Calculated properties

Ga3Pd2RhSc3 [P-62m, hexagonal] by PBEsol+DMFT -> Sommerfeld constant 17.586 mJ/(mol K²)
Au2MgCa2 [P4/mbm, tetragonal] by r2SCAN -> distance to the convex hull 39 meV atom⁻¹, E_coh 3.26 eV/atom, density of states at the Fermi level 0.52 per eV per atom, unrenormalised electronic heat capacity coefficient 6.10 mJ/(mol K²), mass per unit volume 6.76 g/cm3, formation energy with SOC -0.720 eV/atom
GaMoGe [Fdd2, orthorhombic] by r2SCAN -> distance to the convex hull 31 meV atom⁻¹, E_coh 4.25 eV/atom, density of states at the Fermi level 0.59 per eV per atom, unrenormalised electronic heat capacity coefficient 4.14 mJ/(mol K²), mass per unit volume 8.76 g/cm3
Ni10ScY [Pmmm, orthorhombic] by r2SCAN -> distance to the convex hull 8 meV atom⁻¹, E_coh 4.83 eV/atom, density of states at the Fermi level 0.72 per eV per atom, unrenormalised electronic heat capacity coefficient 20.3 mJ/(mol K²), mass per unit volume 7.75 g/cm3
Tl2Pr [Cmmm, orthorhombic] by r2SCAN, quasi-harmonic to first order, at constant pressure, with the electrons' part, if any -> CP (r²SCAN, T = 300 K) 77.7 J/(mol K)
Rh3Ag2O8 [C2/m, monoclinic] by r2SCAN -> distance to the convex hull 103 meV atom⁻¹, E_coh 4.05 eV/atom, density of states at the Fermi level 0.56 per eV per atom, unrenormalised electronic heat capacity coefficient 17.2 mJ/(mol K²), mass per unit volume 6.67 g/cm3
Sc2GeS [R-3m, rhombohedral] by r2SCAN -> distance to the convex hull 24 meV atom⁻¹, E_coh 5.24 eV/atom, density of states at the Fermi level 0.20 per eV per atom, unrenormalised electronic heat capacity coefficient 1.88 mJ/(mol K²), mass per unit volume 4.15 g/cm3
CrK2H2F8 [P21/c, monoclinic] by r2SCAN+U -> S_vib(50 K) 39 J/(mol K), S_vib(100 K) 112 J/(mol K), S_vib(200 K) 233 J/(mol K), S_vib(298 K) 324 J/(mol K), S_vib(600 K) 510 J/(mol K), S_vib(1000 K) 660 J/(mol K)